Computed values

| compound | symmetry | case | theory | result |
|---|---|---|---|---|
| Ga$_2$Hf$_5$N$_3$(10-11) | #166 | outermost layer Ga, subsurface Hf, Hf, N, N and Hf and, on the other side, outermost layer Hf, subsurface N, Ga, Hf and Hf | r²SCAN | surface energy γ̄ (mean of top and bottom surfaces) 1.93 J/m²; azimuthally averaged mean surface stress (tensile > 0) 2.3 N/m |
| VW2Al | Ama2 | (111) surface, ending in 2 Al over 2 W and, on the other side, ending in VW over VW and 2 W | r²SCAN | surface energy γ̄ (mean of top and bottom surfaces) 3.02 J/m²; azimuthally averaged mean surface stress (tensile > 0) 3.3 N/m |
| MgTiIrAl(100) | #216 | outermost layer TiAl, subsurface MgIr and, on the other side, outermost layer MgIr, subsurface TiAl | r²SCAN | surface energy γ̄ (mean of top and bottom surfaces) 2.08 J/m²; azimuthally averaged mean surface stress (tensile > 0) 4.2 N/m |
| AgZn$_2$InS$_4$(110) | #121 | outermost layer Zn$_2$S$_2$, subsurface AgInS$_2$ and, on the other side, outermost layer AgInS$_2$, subsurface Zn$_2$S$_2$ | r²SCAN | surface energy γ̄ (mean of top and bottom surfaces) 0.48 J/m²; occupied surface-state energy referenced to the valence band top 0.25 eV; azimuthally averaged mean surface stress (tensile > 0) 0.3 N/m |
| half-Heusler ThNiSn(100) | - | outermost layer ThSn, subsurface Ni and, on the other side, outermost layer Ni, subsurface ThSn | r²SCAN | surface energy γ̄ (mean of top and bottom surfaces) 1.32 J/m²; azimuthally averaged mean surface stress (tensile > 0) 0.2 N/m |
| YRhIn(11-21) | #189 | outermost layer RhIn, subsurface Y and, on the other side, outermost layer 2 Rh, subsurface 2 Y | r²SCAN | surface energy γ̄ (mean of top and bottom surfaces) 1.16 J/m²; azimuthally averaged mean surface stress (tensile > 0) 1.2 N/m |
| LiMg$_2$Tl(100) | #225 | outermost layer LiTl, subsurface 2 Mg and, on the other side, outermost layer 2 Mg, subsurface LiTl | r²SCAN | surface energy γ̄ (mean of top and bottom surfaces) 0.73 J/m²; azimuthally averaged mean surface stress (tensile > 0) 1.6 N/m |
| Mn$_2$FeAl(010) | #47 | outermost layer Mn, subsurface Fe and, on the other side, outermost layer Mn, subsurface Al | r²SCAN | surface energy γ̄ (mean of top and bottom surfaces) 1.91 J/m²; azimuthally averaged mean surface stress (tensile > 0) 0.5 N/m |
| Ba2Pt2Ag | Immm | (101) surface, ending in Ag over Ba and, on the other side, ending in Ba over 2 Pt | r²SCAN | surface energy γ̄ (mean of top and bottom surfaces) 0.69 J/m²; azimuthally averaged mean surface stress (tensile > 0) 1.6 N/m |
| La$_2$Ag$_3$InGa$_4$(001) | #115 | outermost layer Ag, subsurface 2 Ga and, on the other side, outermost layer La, subsurface Ga | r²SCAN | surface energy γ̄ (mean of top and bottom surfaces) 1.22 J/m²; azimuthally averaged mean surface stress (tensile > 0) 1.2 N/m |
| MgCdSi2As4 | I-4 | (101) surface, ending in half a plane of As over Cd and, on the other side, ending in half a plane of As over Mg | r²SCAN | surface energy γ̄ (mean of top and bottom surfaces) 0.80 J/m²; offset of the empty surface band minimum below the bulk CBM 0.37 eV; azimuthally averaged mean surface stress (tensile > 0) 2.0 N/m |
| ordered Hg$_{0.2}$Cd$_{0.8}$O(110) | #87 | outermost layer HgO, subsurface CdO and, on the other side, outermost layer CdO, subsurface CdO and CdO | r²SCAN | surface energy γ̄ (mean of top and bottom surfaces) 0.98 J/m²; azimuthally averaged mean surface stress (tensile > 0) 1.8 N/m |
| ordered MgSnAs$_{1.5}$P$_{0.5}$(110) | #5 | outermost layer half a layer of As, subsurface Mg | r2SCAN+rVV10 | surface energy γ̄ (mean of top and bottom surfaces) 0.88 J/m²; azimuthally averaged mean surface stress (tensile > 0) 1.9 N/m |
| Ba$_3$B$_6$O$_{11}$F$_2$(10-1) | #4 | outermost layer O, subsurface Ba, O and B and, on the other side, outermost layer 3 O, subsurface O | r²SCAN | surface energy γ̄ (mean of top and bottom surfaces) 0.64 J/m²; occupied surface-state energy referenced to the valence band top 0.65 eV; azimuthally averaged mean surface stress (tensile > 0) 0.3 N/m |
| MgHfRhIn(101) | #99 | outermost layer In, subsurface Hf and, on the other side, outermost layer Mg, subsurface Rh | r²SCAN | surface energy γ̄ (mean of top and bottom surfaces) 1.48 J/m²; azimuthally averaged mean surface stress (tensile > 0) 1.2 N/m |
| La$_3$Ni$_2$P$_2$N$_3$(101) | #139 | outermost layer Ni, subsurface P and, on the other side, outermost layer La, subsurface N and La | r²SCAN | surface energy γ̄ (mean of top and bottom surfaces) 1.49 J/m²; azimuthally averaged mean surface stress (tensile > 0) 0.7 N/m |
| Ge$_5$AsTe$_4$(101) | #139 | outermost layer Te, subsurface Ge, Te, Ge, Te, Ge and Te and, on the other side, outermost layer Ge, subsurface As | r2SCAN+rVV10 | surface energy γ̄ (mean of top and bottom surfaces) 0.40 J/m²; azimuthally averaged mean surface stress (tensile > 0) 0.3 N/m |
| MnP4 | Cc | (110) surface, ending in half a plane of P over P and MnP and, on the other side, ending in half a plane of P over P and P | r²SCAN | surface energy γ̄ (mean of top and bottom surfaces) 1.45 J/m²; azimuthally averaged mean surface stress (tensile > 0) 1.6 N/m |
| CaCo$_2$GeSi(101) | #107 | outermost layer half a layer of Ca, subsurface Co and Ge and, on the other side, outermost layer half a layer of Ca, subsurface Co | r²SCAN | surface energy γ̄ (mean of top and bottom surfaces) 1.83 J/m²; azimuthally averaged mean surface stress (tensile > 0) 0.8 N/m |
| SrPtGe(111) | #198 | outermost layer 3 Sr, subsurface 3 Pt and, on the other side, outermost layer 3 Ge, subsurface Pt | r²SCAN | surface energy γ̄ (mean of top and bottom surfaces) 1.11 J/m²; azimuthally averaged mean surface stress (tensile > 0) 0.4 N/m |